First-principles data

We ran r2SCAN+rVV10 on ZnBeTe2 (Cmmm) and found that its net magnetic moment μ is 0.00 μ_B/atom.

We ran GGA-PBEsol on WVO4 (Imm2) and found that its net magnetic moment μ is 0.34 μ_B/atom.

We ran HSE06 hybrid DFT on LiNb2O5 (Cmcm) and found that its net magnetic moment μ is 0.00 μ_B/atom.

When Ni2Pd5 (C2/c) is calculated with r2SCAN meta-GGA, the net magnetic moment μ is 0.50 μ_B/atom.

We ran r2SCAN meta-GGA on V4C3 (Cmmm) and found that its net magnetic moment μ is 0.00 μ_B/atom.

We ran GGA-PBEsol on A15 V3Ga (magnetic ordering: ferromagnetic) (remark: doubtful) and found that its net magnetic moment μ is 0.00 μ_B/atom.

We ran r2SCAN meta-GGA on CrMo2S4 (C2/c) and found that its net magnetic moment μ is 0.00 μ_B/atom.

We ran r2SCAN meta-GGA on Y4PdAl (F-43m) and found that its net magnetic moment μ is 0.00 μ_B/atom.

We ran GGA-PBEsol on Fe5Ir (Amm2) (remark: doubtful) and found that its net magnetic moment μ is 0.04 μ_B/atom.

We ran r2SCAN meta-GGA on CaPuF6 (Fm-3m) and found that its net magnetic moment μ is 0.50 μ_B/atom.

We ran vdW-DF-C09 on a (001) slab of CrCoP (Pnma) (slab thickness = 6.6 Å) and found that its net magnetic moment μ is 0.60 μ_B/atom.

We ran PBE+D3 on ilmenite-type CoTiO3 (remark: D3 may have made this false; in its own antiferromagnetic order) and found that its net magnetic moment μ is 0.00 μ_B/atom.

When Cs2Ni2W3O12 (P213) is calculated with r2SCAN+U (remark: the magnetic order is undecided), the net magnetic moment μ is 0.00 μ_B/atom.

When Ni9Cu3Zn4N4 (Pm-3m) is calculated with r2SCAN meta-GGA, the net magnetic moment μ is 0.00 μ_B/atom.

When NaCePu2S4 (P2/m) is calculated with r2SCAN meta-GGA, the net magnetic moment μ is 0.15 μ_B/atom.

We ran r2SCAN+rVV10 on Y2OBr2 (C2/m) (remark: the magnetic order is undecided) and found that its net magnetic moment μ is 0.20 μ_B/atom.

We ran optB86b-vdW on ZrTe5 (Cmcm) and found that its net magnetic moment μ is 0.00 μ_B/atom.

We ran r2SCAN meta-GGA on La5Ti4O15 (P-3c1) and found that its net magnetic moment μ is 0.04 μ_B/atom.

When α-Ga4GeO8 (C2/m) is calculated with r2SCAN meta-GGA, the net magnetic moment μ is 0.00 μ_B/atom.

When IrCoAl2 (P4/mmm) (biaxial ε_∥ = +2%, (001) plane) is calculated with MS1, the net magnetic moment μ is 0.10 μ_B/atom.

We ran r2SCAN meta-GGA on a (001) slab of cubic V4GaSe8 (slab thickness = 15.1 Å) and found that its net magnetic moment μ is 0.49 μ_B/atom.

When CuGeF6 (P-1) is calculated with HSE06 hybrid DFT, the net magnetic moment μ is 0.12 μ_B/atom.

When CaLu3BiSi3O13 (P-3) is calculated with r2SCAN meta-GGA, the net magnetic moment μ is 0.00 μ_B/atom.

When LaCoSiN (P4/nmm) is calculated with r2SCAN meta-GGA, the net magnetic moment μ is 0.00 μ_B/atom.